First-principles data

Sc<sub>2</sub>CrMn<sub>2</sub>Fe [C2/m] | EV93 (remark: doubtful; another spin order may be lower) | total magnetic moment per formula unit: 3.00 μB
TiIrO<sub>4</sub> [Cmmm] | SCAN | total magnetic moment per formula unit: 0.00 μB
Ti<sub>2</sub>VSSe<sub>5</sub> [P3m1] | rev-vdW-DF2 (remark: another spin order may be lower) | total magnetic moment per formula unit: 1.02 μB
TbMn<sub>6</sub>GaGe<sub>5</sub> [P-6m2] | DFT-r2SCAN (remark: 4f moments left out) | total magnetic moment per formula unit: 0.00 μB
Na<sub>3</sub>AcNp<sub>2</sub>Te<sub>6</sub> [C2/m] | r2SCAN+rVV10 | total magnetic moment per formula unit: 8.00 μB
CrTe<sub>3</sub> [P2<sub>1</sub>/m] | rev-vdW-DF2 (remark: another spin order may be lower) | total magnetic moment per formula unit: 1.83 μB
beta-MgCl<sub>2</sub> | r2SCAN+rVV10 | total magnetic moment per formula unit: 0.00 μB
Ta3NbOs4Ga2 [R-3m] | DFT-r2SCAN | total magnetic moment per formula unit: 0.00 μB
FeTaO<sub>4</sub> [C2/m] | DFT-PBE (remark: other calculations of this phase find no net moment) | total magnetic moment per formula unit: 5.00 μB
Fe2AuPdNi4 [P4/mmm] | DFT-r2SCAN (remark: another spin order may be lower) | total magnetic moment per formula unit: 9.83 μB
CaSe2 [P4/nmm] | DFT-r2SCAN | total magnetic moment per formula unit: 0.00 μB
FrFeF<sub>3</sub> [C2/c] | DFT-HSE06 | total magnetic moment per formula unit: 4.0 μB
CsScNpSe<sub>5</sub> [Cmcm] | r2SCAN+rVV10 | total magnetic moment per formula unit: 3.00 μB
Pb<sub>4</sub>SnS<sub>5</sub> [I4/mmm] | r2SCANh | total magnetic moment per formula unit: 0.00 μB
RuSeF [P3m1] | DFT-HSE06 (remark: another spin order may be lower) | total magnetic moment per formula unit: 1.00 μB
TlBa<sub>2</sub>ReO<sub>6</sub> [P2<sub>1</sub>/c] | DFT-r2SCAN | total magnetic moment per formula unit: 0.00 μB
NbMnCo<sub>4</sub> [F-43m] | DFT-r2SCAN | total magnetic moment per formula unit: 9.29 μB
MoVSeTe3 [P3m1] | DFT-r2SCAN (remark: another spin order may be lower) | total magnetic moment per formula unit: 1.00 μB
BaLa2Au3Ge3 [P-6m2] | DFT-PBE | total magnetic moment per formula unit: 0.00 μB
2H-NbSe<sub>2</sub> | r2SCAN+rVV10 (remark: the magnetic order is undecided) | total magnetic moment per formula unit: 0.9 μB
(AsI<sub>3</sub>)(PI<sub>3</sub>) [R3] | r2SCAN+rVV10 | total magnetic moment per formula unit: 0.00 μB
LiAlO<sub>2</sub> [I-42d] | r2SCANh | total magnetic moment per formula unit: 0.00 μB
Co<sub>2</sub>PtNi<sub>5</sub> [P4/mmm] | revPBE (remark: another spin order may be lower) | total magnetic moment per formula unit: 7.25 μB
La<sub>2</sub>Pt<sub>3</sub>GaSi<sub>4</sub> [Ibam] | DFT-r2SCAN | total magnetic moment per formula unit: 0.00 μB
Ba<sub>2</sub>SrCoO<sub>4</sub>(O<sub>2</sub>) [P-1] | r2SCAN+U | total magnetic moment per formula unit: 0.00 μB
Zn<sub>3</sub>BeSe<sub>4</sub> [P-43m] | r2SCAN+rVV10 | total magnetic moment per formula unit: 0.00 μB
NaAlSi [P4/nmm] | DFT-r2SCAN | total magnetic moment per formula unit: 0.00 μB
YHf<sub>3</sub>C<sub>4</sub> [Pm-3m] | DFT-r2SCAN | total magnetic moment per formula unit: 0.00 μB
LiBaCeO<sub>3</sub> [Cmcm] | r2SCAN+U | total magnetic moment per formula unit: 0.00 μB
LiYSnBi [P4/nmm] | DFT-r2SCAN | total magnetic moment per formula unit: 0.00 μB
HgBe<sub>2</sub>Se<sub>3</sub> [Fdd2] | r2SCAN+rVV10 | total magnetic moment per formula unit: 0.00 μB
RbCoBr3 [P63/mmc] | r2SCAN+U+rVV10 | total magnetic moment per formula unit: 0.00 μB